Calculated properties

According to PBEsol, Ba3FeNb2O9 (P-3m1) has a volume of the conventional unit cell (Z = 1) of 200.4 Å³.
According to LDA, TaMo2CrN4 (P3m1) (remark: doubtful) has a volume of the conventional unit cell of 75.74 Å³, a number of formula units Z of 1 and a volume per atom of 9.468 Å³.
According to r2SCAN, La2Y2SnGeO (Cmcm) has a volume of the conventional unit cell (28 atoms) of 719.9 Å³.
According to PET-OMAD-S (machine-learned potential), Mg4VPAs6 (Cm) has a volume of the conventional unit cell (24 atoms) of 588.0 Å³.
At the PET-OMAD-S (machine-learned potential) level, YScPd (P-62m) shows a volume of the conventional unit cell (Z = 3) of 199.3 Å³ and a volume per atom of 22.15 Å³.
According to r2SCAN+rVV10, selenium(IV) oxide (I4/m) has a volume of the conventional unit cell of 3428 Å³ and a number of formula units Z of 32.
According to r2SCAN+rVV10, CmPS3 (P21/c) has a volume of the conventional unit cell (40 atoms) of 979.2 Å³.
According to MACE-MPA-0 (machine-learned potential), HfZr2SiO8 (C222) has a volume of the conventional unit cell of 314.0 Å³ and a number of formula units Z of 2.
At the HSE06 level, SnGe2SiSe8 (P-4) shows a volume of the conventional unit cell of 351.0 Å³ and a number of formula units Z of 1.
According to PBE, KGdCr2O6 (P4/mmm) has a volume of the conventional unit cell (10 atoms) of 111.3 Å³ and a volume per atom of 11.13 Å³.
At the PBEsol level, cadmium(II) oxide (Fm-3m) shows a volume of the conventional unit cell of 104.3 Å³ and a number of formula units Z of 4.
At the r2SCAN+rVV10 level, Ag(O2)F (Cmcm) shows a volume of the conventional unit cell of 207.4 Å³ and a number of formula units Z of 4.
At the r2SCAN level, fluorite-type nickel disilicide shows a volume of the conventional unit cell (12 atoms) of 156.1 Å³ and a volume per atom of 13.00 Å³.
At the r2SCAN level, Ag2ZnSiTe4 (I-42m) shows a volume of the conventional unit cell of 479.3 Å³ and a number of formula units Z of 2.
At the HSE06 level, Ba2GeTe3 (P-3m1) shows a volume of the conventional unit cell (6 atoms) of 225.6 Å³ and a volume per atom of 37.60 Å³.
At the r2SCAN+D3(BJ) level, LiH3NCl (P21) shows a volume of the conventional unit cell (Z = 2) of 134.7 Å³.
According to r2SCAN, Ta4Cr5B8 (I4/m) has a volume of the conventional unit cell (Z = 2) of 339.3 Å³.
At the PBEsol level, BaZnSe2 (Pnma) shows a volume of the conventional unit cell of 454.5 Å³ and a number of formula units Z of 4.
At the PET-OMat-S (machine-learned potential) level, Gd2Ni2In (P4/mbm) shows a volume of the conventional unit cell (10 atoms) of 206.6 Å³.
At the WC level, NiCu2Zn (Fm-3m) shows a volume of the conventional unit cell (16 atoms) of 185.2 Å³.
At the r2SCAN+rVV10 level, Al14As3P11 (P3) shows a volume of the conventional unit cell (Z = 1) of 585.8 Å³.
At the r2SCAN level, MgTi2C (P63/mmc) shows a volume of the conventional unit cell of 123.8 Å³ and a number of atoms in the cell of 8.
According to MACE-MPA-0 (machine-learned potential), MnNi5Ga2 (Fmmm) (remark: doubtful: it relaxed to a cell whose proportions differ from the given one's by over 8%) has a volume of the conventional unit cell (Z = 4) of 382.6 Å³.
At the HSE06 level, HfNb2N (P4/nmm) shows a volume of the conventional unit cell (8 atoms) of 120.2 Å³.